DFT results

DFT (r2SCAN) gives the (0001) facet of Au3Ga4Al2 in P-3m1 an E_surf of 0.82 J/m2. r2SCAN+U predicts that BaCaMoF7 in P21/c has an energy above hull (E_hull) of 24 meV per atom and a mass density of 4.47 g/cc. DFT (r2SCAN) predicts that Rb2CoNp3O12 in R-3m has a distance between the nearest cobalt and oxygen atoms of 1.88 Å, a distance between the nearest neptunium and oxygen atoms of 1.92 Å and a distance between the nearest rubidium and oxygen atoms of 3.21 Å. DFT (r2SCAN) gives silica in P1 a Si 3p electron count per atom (filled states) of 0.9, a normalized first moment of the occupied Si 3p projected density of states about the VBM of -4.56 eV, an O 2p electron count per atom (filled states) of 5.2 and a normalized first moment of the occupied O 2p projected density of states about the VBM of -2.68 eV. r2SCAN+rVV10 with HSE06 band edges gives 1L-GaS/1L-SnSe (remark: this method failed a lab check: barrier for holes) a band offset VBM(bottom layer) − VBM(top layer) of 2.122 eV. SevenNet-l3i5 (machine-learned potential) gives Ca5MgTeS5 in Cm a bulk modulus K of 44 GPa. DFT (r2SCAN) gives V2NiRh3 in Cmmm a V 3d contribution to N(EF) in states per eV per V atom of 0.98, a Ni 3d contribution to N(EF) in states per eV per Ni atom of 0.70 and a Rh 4d contribution to N(EF) in states per eV per Rh atom of 0.44. DFT (r2SCAN) predicts that ScAg8 in I4/mmm has a hyperbolic window width of 0.00 eV and an average interband contribution to Im(ε) in the 800–2500 nm range of 39. DFT (r2SCAN) predicts that CaIrTeO6 in P-31c has a G-modulus of 55.0 GPa, an elastic modulus (E) of 142 GPa, a Poisson coefficient of 0.29, a mass density of 6.42 g/cc, a bulk modulus of 98.9 GPa and an AU of 0.78. DFT (r2SCAN) predicts that Zn2ScSbO6 in R3 has a basal-plane hole effective mass of 3.8 mₑ and a c-axis hole mass mh,c of 5.3 mₑ. PET-OMat-S (machine-learned potential) predicts that the (110) facet of TaNbMoMn in P4mm (13.2 Å thick film) has an E_surf of 2.49 J/m2. r2SCAN+rVV10 predicts that Sr4P2O(101) covered by BaGeO3(001) has an ideal work of separation of 0.729 J/m2, a shortest film–substrate distance of 2.45 Å and an interface dipole potential step ΔV of -0.662 eV. hybrid DFT (HSE06) predicts that MgZnSi2P4 in I-4 has a calculated Eg^dir of 2.036 eV. DFT (r2SCAN) predicts that Y2Pd2Ga3 in C2/m has a Ga 4p electron count per atom (filled states) of 2.3 and a mean energy of the filled gallium 4p states measured from the Fermi level of -2.92 eV. HSE06 + spin-orbit coupling predicts that the junction between AlAs1−xSbx (x = 0.625) and CdSe (substrate: ZnTe(110)) has a band offset VBM(first layer) − VBM(second layer) of 1.05 eV, a calculated Eg(first layer) of 1.47 eV and a calculated Eg(second layer) of 1.38 eV. r2SCAN+rVV10 gives RhSF in P3m1 a √⟨u²⟩ per Cartesian component for Rh at 298 K of 0.083 Å, a √⟨u²⟩ per Cartesian component for S at 298 K of 0.087 Å and a √⟨u²⟩ per Cartesian component for F at 298 K of 0.107 Å.